Computed values

* Y$_{3}$IrO$_{6}$ in R$\bar{3}$: hybrid DFT (HSE06) calculated least direct gap 3.85 eV
* LiSrGaN2 in P21/c: hybrid DFT (HSE06) calculated least direct gap 3.06 eV, calculated band gap with spin-orbit coupling 3.05 eV
* As2Se3 in P-3m1: GW (G0W0@r²SCAN) calculated least direct gap 0.81 eV, quasiparticle weight at valence top 0.76, quasiparticle weight at conduction bottom 0.77, calculated band gap with spin-orbit coupling 0.74 eV, calculated least direct gap with spin-orbit coupling 0.74 eV [lab value: As2Se3 (amorphous): optical gap 1.7 eV (optical absorption edge); As2Se3 (phase not stated): smallest direct gap 2.0 eV (single crystal, 300 K, optical absorption)]
* Yb4Si2O7S3 in I41/amd: hybrid DFT (HSE06) calculated least direct gap 0.77 eV
* BiSnF$_{5}$ in C2/c: hybrid DFT (HSE06) calculated least direct gap 4.20 eV, calculated band gap with spin-orbit coupling 3.32 eV, calculated least direct gap with spin-orbit coupling 3.34 eV
* BaCaSiS4 in P21/m: hybrid DFT (HSE06) calculated least direct gap 3.83 eV, calculated band gap with spin-orbit coupling 3.62 eV
* Ba$_{3}$(BO$_{3}$)$_{2}$ in R$\bar{3}$c: hybrid DFT (HSE06) calculated least direct gap 6.07 eV
* Rh(NO$_{3}$)$_{3}$ in R$\bar{3}$c: hybrid DFT (HSE06) calculated least direct gap 3.68 eV, density 2.41 g/cm³, energy above competing phases -34 meV/atom
* Ba$_{2}$InRuO$_{6}$ in Fm$\bar{3}$m: hybrid DFT (HSE06) calculated least direct gap 2.71 eV
* BaIn2CrF8 in P-1: hybrid DFT (HSE06) calculated least direct gap 3.67 eV
* Cs$_{3}$PrHo$_{2}$S$_{6}$ in C2/m: r²SCAN+rVV10 (remark: 4f levels left out) calculated least direct gap 2.68 eV
* LiPdPSe4 in I4/mcm: hybrid DFT (HSE06) calculated least direct gap 2.00 eV, calculated band gap with spin-orbit coupling 1.52 eV
* Sr$_{8}$As$_{5}$Br in I$\bar{4}$: hybrid DFT (HSE06) calculated least direct gap 1.88 eV, calculated band gap with spin-orbit coupling 1.80 eV
* Cs$_{3}$BaGe$_{2}$Cl$_{9}$ in P$\bar{3}$m1: hybrid DFT (HSE06) calculated least direct gap 3.32 eV, calculated band gap with spin-orbit coupling 3.22 eV, calculated least direct gap with spin-orbit coupling 3.22 eV
* Cu2MnWTe5 in P-421m: hybrid DFT (HSE06) calculated least direct gap 1.47 eV, calculated band gap with spin-orbit coupling 1.13 eV
* Nb$_{3}$SIBr$_{3}$Cl$_{3}$ in P3m1: hybrid DFT (HSE06) calculated least direct gap 1.68 eV, calculated band gap with spin-orbit coupling 1.67 eV, calculated least direct gap with spin-orbit coupling 1.67 eV
* YHS in P$\bar{6}$m2: hybrid DFT (HSE06) calculated least direct gap 3.06 eV, calculated band gap with spin-orbit coupling 2.50 eV
* LiTiF$_{5}$ in Immm: hybrid DFT (HSE06) calculated least direct gap 6.22 eV, calculated band gap with spin-orbit coupling 6.11 eV
* ordered Cd$_{0.75}$Zn$_{0.25}$Te in P$\bar{4}$3m: GW (G0W0@r²SCAN) calculated least direct gap 1.89 eV, quasiparticle weight at valence top 0.78, quasiparticle weight at conduction bottom 0.80, calculated band gap with spin-orbit coupling 1.63 eV, calculated least direct gap with spin-orbit coupling 1.63 eV
* Sr$_{2}$B$_{2}$O$_{5}$ in P2$_{1}$/c: r²SCANh calculated least direct gap 5.82 eV, density 3.76 g/cm³, energy above competing phases 5 meV/atom
* Na$_{3}$Ba$_{3}$SbAs$_{2}$ in P$\bar{6}$2m: hybrid DFT (HSE06) calculated least direct gap 1.49 eV, calculated band gap with spin-orbit coupling 1.42 eV, calculated least direct gap with spin-orbit coupling 1.42 eV
* Na$_{2}$MnFeO$_{4}$ in P2/m: hybrid DFT (HSE06) calculated least direct gap 1.81 eV
* C2H8Mn2N2Se2 in Pbca: hybrid DFT (HSE06) calculated least direct gap 3.99 eV
* SrGd$_{2}$Co$_{2}$O$_{7}$ in P2$_{1}$: hybrid DFT (HSE06) (remark: In HSE06's run a moment on Co fell from 1.56 to 0.14 μB. In many like cases that we examined, a state that kept its moment lay lower in HSE06, so this gap may be a higher state's, and far off) calculated least direct gap 1.94 eV